First-principles data

formula & space group & case & functional & result \\
\hline
As$_{4}$B$_{2}$In$_{3}$Sb & No. 44 & [100] axis strained uniaxially by -1.2% & GGA-PBEsol & atomic volume 22.6 Å3/atom \\
disodium hexafluoroiridate & No. 136 & - & r²SCAN & Ir atomic magnetic moment μ(Ir) 0.51 μ_B \\
intermetallic ScHf$_{5}$ & No. 8 & - & r²SCAN & λ$_{dip}$ (reflectance) 660 nm; R at the reflectance dip 49 % \\
Sr$_{2}$Pt$_{3}$ZnAs$_{4}$ (strontium platinum zinc arsenide) & No. 115 & - & r²SCAN & ε$_{2}$^inter(0.5 eV) 51; ε$_{2}$^inter(0.75 eV) 32; ε$_{2}$^inter(1 eV) 28; ε$_{2}$^inter(1.25 eV) 24; ε$_{2}$^inter(1.5 eV) 19; ε$_{2}$^inter(2 eV) 9.2 \\